Calculated properties

Calculations on SrAl [#166] with r2SCAN+rVV10 yield a cell volume (hexagonal axes, Z = 6) of 440.8 Å³. With SG4, we obtain for SrSn₂Ge₂ [#164] a unit cell volume of 134.4 Å³ and a number of atoms in the cell of 5. Calculations on La₃Sc₂P₄As [#71] with PBEsol yield a cell volume V of 474.5 Å³ and a number of formula units Z of 2. With HSE06, we obtain for Mn₂SeS [#122] a volume of the unit cell of 381.9 Å³ and a number of formula units Z of 4. Calculations on SnGe₄C [#8] with r2SCAN yield a volume of the conventional unit cell of 244.2 Å³ and a number of formula units Z of 2. Calculations on La₂RhPdB₂N₂ [#115] with PBEsol yield a cell volume V of 110.7 Å³, a number of formula units Z of 1 and a volume per atom of 13.84 Å³. Calculations on C54 TiSi₂ with AM05 yield a unit cell volume of 328.3 Å³ and a number of atoms in the cell of 24. Calculations on Pd₂CuIn₃ [#123] with PBEsol yield a unit cell volume of 101.5 Å³ and a number of formula units Z of 1. With r2SCAN+D3(BJ), we obtain for rhombohedral perovskite BiAlO₃ a cell volume (hexagonal axes) of 329.1 Å³, a number of formula units Z of 6 and a volume per atom of 10.97 Å³. Calculations on Na₃NiGaSi [#164] with r2SCAN+rVV10 yield a unit cell volume of 943.2 Å³ and a number of formula units Z of 6. Calculations on Ni₅Ge₂Al₃ [#123] with PBE yield a unit cell volume of 124.8 Å³, a number of atoms in the cell of 10 and a volume per atom of 12.48 Å³. With OFR2, we obtain for CsNa₂P [#225] a cell volume (Z = 4) of 421.1 Å³. With r2SCAN, we obtain for SrPtO₃ [#186] a cell volume (10 atoms) of 145.1 Å³ and a volume per atom of 14.51 Å³. With vdW-DF2, we obtain for GaAl₃AsP₂Bi [#8] a unit-cell volume (16 atoms) of 411.0 Å³ and a volume per atom of 25.69 Å³. Calculations on SrLa₃Te₄ [#65] with PET-MAD-S 1.6 (machine-learned potential) yield a unit cell volume of 550.3 Å³, a number of formula units Z of 2 and a volume per atom of 34.39 Å³. Calculations on AuAg₂Ga [#187] with AM05 yield a volume of the conventional unit cell (Z = 1) of 66.99 Å³. With r2SCAN+rVV10, we obtain for HgAu₂S₂ [#15] a cell volume of 479.4 Å³, a number of formula units Z of 4 and a volume per atom of 23.97 Å³. Calculations on In₂Ga₂N₃As [#6] with r2SCAN yield a volume of the unit cell of 127.0 Å³, a number of formula units Z of 1 and a volume per atom of 15.87 Å³. With HSE06, we obtain for CsClF2 [Pnma] a unit cell volume (Z = 4) of 402.7 Å³. Calculations on ZrAuAl [#194] with BEEF-vdW yield a cell volume V of 112.1 Å³ and a number of atoms in the cell of 6. Calculations on SrMg₂Pt₃ [#191] with r2SCAN yield a unit-cell volume (Z = 1) of 116.4 Å³. Calculations on TiCoCu2 [P4mm] with PBEsol yield a cell volume V of 48.39 Å³ and a number of formula units Z of 1. With r2SCAN, we obtain for ZrCuGa [#44] a unit cell volume of 196.4 Å³ and a number of formula units Z of 4. With r2SCAN+rVV10, we obtain for ZrNbO4F [P2221] a cell volume (14 atoms) of 185.1 Å³.